Calculated properties

## SrBi2SnO6 [R3]
r²SCAN results
phonon cutoff frequency: 594 cm^-1
zone-center wavenumber ν_LO of the highest longitudinal mode: 594 cm^-1

## rhombohedral La3YO6 [R-3]
r²SCAN results
centroid of the La-projected phonon DOS: 142 cm^-1
centroid of the Y-projected phonon DOS: 192 cm^-1
centroid of the O-projected phonon DOS: 344 cm^-1

## tetragonal MnGaGe [P4/nmm], shear strain of +0.75% between the [110] and [001] directions
PET-OMat-S (machine-learned potential) results
lowest ω_opt(Γ) (< 0 if imaginary): 84.78 cm^-1

## zinc-blende HgTe
r²SCAN+rVV10 results
average net Bader charge per Hg atom: 0.17 e
average net Bader charge per Te atom: -0.17 e

## VB2/AlN(10-10) metal-semiconductor junction
r²SCAN results
interfacial energy: 2.85 J/m^2

## monoclinic Ba5RhAg2 [C2/c]
r²SCAN results
resistivity–mean free path product along the worst axis: 65.2 ×10⁻¹⁶ Ω m²

## monoclinic OsSbSe [P2_1/c]
r²SCAN results
vibrational free energy F_vib at T = 50 K: 33 meV/atom
vibrational free energy F_vib at T = 100 K: 30 meV/atom
vibrational free energy F_vib at T = 200 K: 13 meV/atom
vibrational free energy F_vib at T = 298 K: -14 meV/atom
vibrational free energy F_vib at T = 600 K: -141 meV/atom
vibrational free energy F_vib at T = 1000 K: -368 meV/atom

## orthorhombic Tm2ReB6 [Pbam]
r²SCAN results
intraband plasma frequency: 2.39 eV
square root of the mean-square Fermi velocity: 3.58 ×10⁵ m/s
ρ_0 × λ: 33.7 ×10⁻¹⁶ Ω m²
lowest free-carrier plasma energy: 1.32 eV
Drude plasma energy (maximum over directions): 3.46 eV
resistivity × MFP along the best axis: 16.2 ×10⁻¹⁶ Ω m²

## monoclinic VPd6Au2 [C2/m], shear strain of +4.5% between the [001] and [010] directions
GGA-PBEsol results
net magnetic moment μ: 0.09 μB per atom

## triclinic C12H9AgN4O3 [P-1]
r²SCAN+rVV10 results
electron effective mass for density of states calculations: 10 m_0
conduction-band effective DOS at 300 K: 8.2e+20 cm⁻³
splitting between the lowest and second-lowest conduction bands: 0.00 eV
hole mass: 4.1 m_0
DOS effective mass m*_DOS (holes): 3.4 m_0
VB effective density of states at 300 K: 1.5e+20 cm⁻³

## monoclinic AsTeSe3 [P2_1/m]
HSE06 + spin-orbit coupling results
undoped Seebeck coefficient α at 300 K (scattering rate ∝ DOS): -2 μV/K
undoped Seebeck coefficient α at 600 K (scattering rate ∝ DOS): 1 μV/K
undoped Seebeck coefficient α at 900 K (scattering rate ∝ DOS): 5 μV/K

## orthorhombic Ba3TeS2 [Immm]
HSE results
computed smallest direct gap: 2.72 eV
computed energy gap including spin-orbit interaction: 2.32 eV
computed min. direct gap (incl. SOC): 2.54 eV

## tetragonal Mg4ZnAl [I422]
HSE results
K_0: 46 GPa

## tetragonal Ba7B30 [P4/mmm]
r²SCAN results
elastic shear modulus: 66 GPa
elastic modulus (E): 151 GPa

## monoclinic InMoO4(O2) [P2_1/c]
r²SCAN+rVV10 results
formation energy: -1.56 eV per atom

## monoclinic PdSe6Cl2 [P2_1/c]
HSE results
computed smallest direct gap: 1.94 eV
computed energy gap including spin-orbit interaction: 1.90 eV

## tetragonal La2Ta2O5Se2 [I4/mmm], neutral Se monovacancy, relative to the pure elements, supercell of 33 atoms
PET-MAD-S 1.6 (machine-learned potential) results
formation enthalpy: 4.29 eV

## LiBiSiO4 [Pnma]
an independent-particle absorption spectrum (r²SCAN, shifted to HSE06's gap) results
computed absorption onset relative to the band gap: 0.44 eV
birefringence at a wavelength of 589 nm: 0.056
refractive index n (λ = 589 nm): 2.00

## cubic RhCoAl2 [Fm-3m]
HSE results
D(E) averaged from about 0.4 eV below to about 0.4 eV above E_F: 0.221 states/eV per atom

## trigonal Li5Ga4 [P-3m1]
GGA-PBEsol results
volume: 14.6 Å³/atom

## orthorhombic LaCrGeO5 [Pbam]
r²SCAN+U results
elastic shear modulus: 79.4 GPa
elastic modulus (E): 208 GPa
ν: 0.31
mass density: 5.96 g/cm^3
bulk modulus (K): 180 GPa
universal anisotropy index A^U: 0.36

## monoclinic ThNiGe3 [P2/m]
r²SCAN results
net magnetic moment μ: 0.00 μB per atom

## monoclinic Ba8PtAs2 [C2/m]
r²SCAN results
shortest Ba–Pt distance: 3.17 Å
shortest Ba–As distance: 3.24 Å

## orthorhombic TlIn3F10 [Pmma]
r²SCAN results
stiffness coefficient c44: 29.3 GPa
stiffness coefficient c55: 13.0 GPa
stiffness coefficient c66: 11.9 GPa

## rhombohedral CaNi(SeO4)2 [R-3]
r²SCAN+U results
Ni NQCC (absolute value): 2.72 MHz
Ni NQR frequency ν_NQR (highest line): 1.36 MHz
V_zz at the Se nucleus: -1.49 ×10²¹ V/m²
η_Q(Se): 0.00

## monoclinic Fe2Ni6Au [C2/m]
r²SCAN + spin-orbit coupling results
spin magnetization μ₀M: 1.15 T

## WO2Cl2 [Pmc21], Se on Cl's site
DD-RSH-CAM results
remark: further charges may be stable
acceptor ionization energy (0/-): 3.48 eV
(0/-) level's depth below the conduction band minimum: 1.16 eV

## triclinic C18H36B20Cu2 [P-1]
r²SCAN+rVV10 results
average net Bader charge per Cu atom: 0.58 e
average net Bader charge per B atom: 0.82 e
average net Bader charge per C atom: -0.36 e
average net Bader charge per H atom: -0.31 e

## tetragonal La8RhGe5 [I-4]
r²SCAN results
remark: the magnetic order is undecided
maximum magnetic moment on an individual atom: 0.02 μB
magnetization: 0.02 T
magnitude of the spin polarization at the Fermi level: 1 %

## monoclinic Rb2PmBiS4 [P2/m]
r²SCAN+rVV10 results
volume: 28.5 Å³/atom

## orthorhombic CoCu14In [Amm2]
r²SCAN results
formation energy: 0.06 eV per atom

## YAlPAs [Cc]
PET-OMat-S (machine-learned potential) results
volume: 22.5 Å³/atom